81.7HfO₂·14.8Nb₂O₅·3.6Bi₂O₃ glass was studied in r2SCAN+rVV10 (remark: a learned potential made the glass), where its harmonic specific heat at 100 K equals 0.130 kJ/(kg K), its harmonic specific heat at 150 K equals 0.192 kJ/(kg K), its harmonic specific heat at 200 K equals 0.240 kJ/(kg K), its harmonic specific heat at 250 K equals 0.276 kJ/(kg K), its harmonic specific heat at room temperature equals 0.303 kJ/(kg K) and its harmonic specific heat at 400 K equals 0.337 kJ/(kg K).